formula, symmetry, theory, result
Ca2MgNi4Sb3, No. 115, r2SCAN, unit-cell volume 191.0 Å³; number of atoms in the cell 10; volume per atom 19.10 Å³
ZnSnP2, No. 115, r²SCAN+rVV10, unit cell volume (Z = 1) 89.36 Å³
Fe2Rh3Pt3, No. 47, r2SCAN, unit-cell volume 112.5 Å³; number of atoms in the cell 8
Ni2CuTe2S4, Cm, r²SCAN+D3(BJ), volume of the unit cell 314.1 Å³; number of atoms in the cell 18
ilmenite MgTiO3, -, r²SCAN+U, volume of the conventional unit cell (hexagonal axes) 307.8 Å³; number of formula units Z 6
Cs4PbGe3, P-43n, r2SCAN, volume of the unit cell 2765 Å³; number of formula units Z 8
ZrTiN2, P4/mmm, optB88-vdW, cell volume V (4 atoms) 44.28 Å³
Cu3Sn, No. 221, HSE06, cell volume V 57.99 Å³; number of formula units Z 1; volume per atom 14.50 Å³